r2SCAN predicts that the (11-20) surface of Hf2Co12P7 (P-6) (ending in Hf (out of Hf2P) over CoP and P) has a WF of 3.96 eV.
r2SCAN predicts that the (110) surface of Nb3B2 (No. 127) (top layer B, then Nb2B2) has a WF of 4.76 eV. Experiment gives Nb3B2 (P4/mbm) a work function of 3.37 eV (298 K).
r²SCAN+rVV10 gives the (100) surface of Ru7Th4Sb6 (No. 229) a WF of 2.84 eV.
r2SCAN predicts that the (111) surface of PtSbSe (No. 198) (top layer 3 Se, then 3 Sb) has a WF of 5.41 eV.
r2SCAN gives the (30-31) surface of Au3Ag2Rb (No. 191) a WF of 3.65 eV.
PBEsol gives the (310) surface of W4VGe2Si (No. 140) a WF of 4.40 eV.
r2SCAN gives the (010) surface of AuAg3F12 (No. 2) (top layer 2 F, then 2 F and F) (remark: The work function lies outside the usual range, so it may be wrong) a WF of 10.40 eV.
r²SCAN+rVV10 gives the (001) surface of Au2Mo2Nb (No. 139) a WF of 4.92 eV.
r²SCAN+rVV10 gives the (-112) surface of Sb17S27 (No. 1) (top layer 2 S (out of 3 S), then S) a WF of 5.37 eV.
r2SCAN predicts that the (001) surface of MoPd2 (Immm) has a WF of 5.07 eV.
r²SCAN+rVV10 gives the (111) surface of HgY (No. 221) a WF of 3.49 eV.
r2SCAN gives the (221) surface of Au3Mn (No. 221) a WF of 4.69 eV.
r2SCAN gives the (001) surface of In8IrSr2 (No. 123) (top layer 2 In, then SrIn) a WF of 3.99 eV.
r²SCAN+rVV10 predicts that the (0001) surface of Hf2GeTe2 (No. 165) has a WF of 5.14 eV.
r2SCAN gives the (102) surface of Cu4RbS3 (No. 123) a WF of 4.42 eV.
r2SCAN gives the (100) surface of CdNi4Lu (No. 216) (top layer Cd, then 2 Ni) a WF of 4.29 eV.
r2SCAN predicts that the (010) surface of Fe4ScSi2 (No. 58) (top layer Fe, then Fe and Si) has a WF of 4.19 eV.
r2SCAN gives the (001) surface of Ag2LaF6 (No. 12) (top layer Ag, then F) a WF of 6.79 eV.
r²SCAN+rVV10 predicts that the (110) surface of NaCl-type HgTe (top layer HgTe, then HgTe) has a WF of 4.97 eV. Experimentally, HgTe (F-43m) has a work function of 5.9 eV.
r²SCAN+SOC gives the (11-20) surface of ZnRh2Ba (No. 166) (8.8 Å thick layer) (remark: doubtful) a WF of 3.30 eV.
r2SCAN predicts that the (211) surface of ZrTaRu2 (Fm-3m) has a WF of 3.82 eV.
rMS-RPBEl gives the (10-10) surface of CoIr5 (No. 189) (16.1 Å thick layer) (remark: not the ground state) a WF of 4.86 eV.
r2SCAN predicts that the (100) surface of V3Ir2Pt (P4/mmm) (ending in 3 V over Ir2Pt) has a WF of 3.79 eV.
r2SCAN gives the (110) surface of MgCu2-type Pd2Ba (top layer Pd, then BaPd) a WF of 3.31 eV.